Calculated properties

MACE-MPA-0 (machine-learned potential) run on tetragonal Ba3O7RhSb (I4mm, #107) finished: conventional cell volume = 379.2 Å³, number of atoms in the cell = 24, volume per atom = 15.80 Å³
r²SCAN run on rhombohedral GeI3Na (R3m, #160) finished: conventional cell volume (hexagonal axes) = 682.5 Å³, number of atoms in the cell = 15
vdW-DF-cx run on Ti3InN (Pm-3m) finished: conventional cell volume (5 atoms) = 71.91 Å³
r2SCAN+U run on tetragonal CaCuO2 (I4_1/amd, #141) finished: conventional cell volume (Z = 8) = 386.9 Å³
r2SCAN+U run on orthorhombic BaNiO5Pr2 (Immm, #71) finished: conventional cell volume (18 atoms) = 272.9 Å³, volume per atom = 15.16 Å³
r²SCAN run on Dy3Ni6Al2 (Im-3m) finished: conventional cell volume = 692.6 Å³, number of atoms in the cell = 44
r²SCAN run on tetragonal Al5IrOs2Re2 (P4mm, #99) finished: conventional cell volume (20 atoms) = 275.6 Å³
r²SCAN run on monoclinic Ag8CoGe3Hg4O16 (C2, #5) finished: conventional cell volume (64 atoms) = 969.0 Å³
PET-MAD-S 1.6 (machine-learned potential) run on matlockite-type BaFCl (P4/nmm) finished: conventional cell volume = 140.7 Å³, number of formula units Z = 2
MACE-MPA-0 (machine-learned potential) run on Sr2RuZrO6 (I4/m) finished: conventional cell volume (20 atoms) = 269.6 Å³
r2SCAN+U run on tetragonal CuMg3O4 (I4/mmm, #139) finished: conventional cell volume = 149.3 Å³, number of formula units Z = 2
r2SCAN+rVV10 run on tetragonal Cl5InSn2 (I4/mcm, #140) finished: conventional cell volume = 865.0 Å³, number of formula units Z = 4, volume per atom = 27.03 Å³